DFT results

* YScCdAg (P4mm): r2SCAN cell volume V 91.40 Å³, number of atoms in the cell 4
* CrTiHfN3 (I4mm): CHGNet 0.3.0 (machine-learned potential) cell volume V (12 atoms) 121.6 Å³